{"compound": "CaBi2NbO6", "space_group": "R3", "method": "HSE06", "density of states within about 0.2 eV of the Fermi level [states/eV per atom]": 0.147}
{"compound": "TiTaRu2Al4", "space_group": "P4mm", "method": "r2SCAN-L", "density of states within about 0.2 eV of the Fermi level [states/eV per atom]": 0.668}
{"compound": "Au2CuSn", "space_group": "Fm-3m, No. 225", "system": "at 4 GPa", "method": "HSE06", "density of states within about 0.2 eV of the Fermi level [states/eV per atom]": 0.219, "mean Fermi velocity [10⁵ m/s]": 11.95}
{"compound": "AuAg3", "space_group": "Pmm2, No. 25", "method": "HSE12s", "density of states within about 0.2 eV of the Fermi level [states/eV per atom]": 0.213, "mean Fermi velocity [10⁵ m/s]": 13.02}